{"compound": "Er on top of GaSb(100)", "method": "r²SCAN with HSE06 band edges", "remark": "this method failed a lab check: a barrier's change between two contacts on one III–V crystal; this method failed a lab check: a barrier's change between two nitrides or other such compounds on Si or Ge; 4f levels left out", "n-type barrier height [eV]": 0.10, "p-type barrier height [eV]": 0.44}
{"compound": "CoSi2 on top of Si(100), with interfacial As", "method": "r²SCAN with HSE06 band edges", "remark": "this method failed its lab check", "n-type barrier height [eV]": 0.42, "p-type barrier height [eV]": 0.70}
{"compound": "Cu on top of GaSb(110)", "method": "r²SCAN with HSE06 band edges", "remark": "this method failed a lab check: a barrier's change between two contacts on one III–V crystal; this method failed a lab check: a barrier's change between two nitrides or other such compounds on Si or Ge", "n-type barrier height [eV]": 0.35, "p-type barrier height [eV]": 0.19, "experiment": "Cu on GaSb: Schottky barrier for electrons 0.47 eV (300 K, n-type; average where reported values spread)"}
{"compound": "Al(100) deposited on B(11-20)", "method": "r²SCAN+rVV10 with HSE06 band edges", "remark": "this method failed a lab check: a barrier's change between two metals on one substrate", "n-type barrier height [eV]": 1.49, "p-type barrier height [eV]": 0.564}
{"compound": "amorphous Y0.9Hf0.1O1.55 on GaN", "method": "r²SCAN with hybrid band edges", "remark": "a learned potential made the glass; this method failed a lab check: barrier for electrons", "CBO (barrier for electrons) [eV]": 1.409}
{"compound": "Lu3Si5 on top of 6H-SiC(0001)", "method": "r²SCAN with HSE06 band edges", "remark": "this method failed its lab check", "n-type barrier height [eV]": 0.84, "p-type barrier height [eV]": 2.07}
{"compound": "In(110) deposited on InSe(0001) [P-6m2]", "method": "r²SCAN+rVV10 with HSE06 band edges", "remark": "this method failed a lab check: a barrier's change between two metals on one substrate", "n-type barrier height [eV]": -0.16, "p-type barrier height [eV]": 1.26}
{"compound": "Pt(110) deposited on Ge3N4(10-10)", "method": "r²SCAN+rVV10 with HSE06 band edges", "remark": "this method failed a lab check: a barrier's change between two metals on one substrate", "n-type barrier height [eV]": 2.03, "p-type barrier height [eV]": 1.80}